Crystal & Space group & System & Functional & Remark & Result \\
\hline
Bi(BF$_{4}$)$_{3}$ & P6$_{3}$/m & lead incorporated on the bismuth sublattice & r2SCAN with HSE06 band edges & - & ZPL position for electron capture by a center of charge 0 6.03 eV; structural relaxation energy after a defect of charge 0 captures an electron 1.54 eV; average phonon energy ⟨ħω⟩ for electron trapping at a defect of charge 0 85 meV; Huang–Rhys factor (lower bound) for electron capture in the 0 charge state 18.2; classical electron capture barrier for charge state 0 3.27 eV; PL band maximum ħω_max for radiative capture of a CBM electron in charge state 0 4.49 eV \\
BaNiN$_{3}$ & C2/m & - & r2SCAN + SOC & The undoped crystal's own electrons and holes change the coefficient by 10 μV/K or more up to 10¹⁹ per cm³ at 600 K and up to 10²⁰ at 900 K, and the second set's often at heavier doping and lower temperature too. Those values, of which some even have their sign reversed, hang on the gap, and on giving electrons and holes the same relaxation time. r2SCAN usually makes a gap too narrow. HSE06 gives these bands a gap of 1.66 eV; The holes are so heavy that they may hop rather than move in bands, which the calculation assumes & thermoelectric power of the undoped crystal along its lowest-resistivity direction at 300 K 638 μV K⁻¹; thermoelectric power of the undoped crystal along its lowest-resistivity direction at 600 K -437 μV K⁻¹; thermoelectric power of the undoped crystal along its lowest-resistivity direction at 900 K -287 μV K⁻¹; intrinsic thermopower along the second most conductive direction at 300 K -895 μV K⁻¹; intrinsic thermopower along the second most conductive direction at 600 K 353 μV K⁻¹; intrinsic thermopower along the second most conductive direction at 900 K 257 μV K⁻¹ \\